DFT results

formula & symmetry & case & method & bulk modulus [GPa] \\
\hline
La$_{4}$Ag$_{2}$C & C2/m & - & DFT (r2SCAN) & 45 \\
ordered Ba$_{0.25}$Sr$_{0.75}$CdIn & Pm & - & PET-OMat-S (machine-learned potential) & 31 \\
TiTaGe & Pmmn & - & DFT-PBEsol & 161 \\
ThFe5 & P6/mmm & - & DFT (r2SCAN) & 129 \\
Ba$_{2}$Mg$_{5}$Ag$_{4}$ & Fmmm & - & DFT (r2SCAN) & 36 \\
Na$_{2}$BaSi$_{4}$ & Ima2 & - & DFT (r2SCAN) & 29 \\
CaAgZnSi$_{2}$ & I$\bar{4}$m2 & - & hybrid DFT (HSE06) & 77 \\
TiNb$_{11}$ & Cmmm & - & DFT (r2SCAN) & 168 \\
Mg3HfPt4 & Pmma & - & DFT (r2SCAN) & 153 \\
Pd$_{4}$Cu & Fmmm & - & MACE-MPA-0 (machine-learned potential) & 140 \\
NiP & Cmcm & - & DFT (r2SCAN) & 136 \\
LaY$_{2}$ScSe$_{6}$ & R3 & - & r2SCAN+rVV10 & 62 \\
In4N2PSb & Cm & - & DFT-PBEsol & 71 \\
Y$_{5}$Rh$_{4}$Zn & P4/mmm & - & DFT (r2SCAN) & 102 \\
Li$_{2}$CaTiO$_{4}$ & I$\bar{4}$2m & - & rigid-ion Morse (force field) & 92 \\
Hf$_{2}$N$_{2}$Po & P4$_{2}$/nmc & - & DFT (r2SCAN) & 119 \\
AgPSe & Pnma & - & DFT-PBEsol & 59 \\
SnGe$_{2}$Pb$_{2}$ & Cm & - & PET-MAD-S 1.6 (machine-learned potential) & 44 \\
C$_{11}$H$_{11}$ClN$_{2}$O$_{2}$S & P$\bar{1}$ & - & r2SCAN+rVV10 & 12 \\
Y$_{3}$Zn$_{2}$Ga$_{9}$ & Immm & - & DFT (r2SCAN) & 82 \\
MnB2O4 & P21/c & - & r2SCAN+U & 176 \\
Mg3TiNi2 & Fd-3m & - & DFT (r2SCAN) & 86 \\
CoAu$_{3}$ & Pm$\bar{3}$m & on the lattice of CoPt3 & DFT-PBEsol & 296 \\
Si$_{3}$As$_{4}$ & P$\bar{4}$3m & - & r2SCAN+rVV10 & 68 \\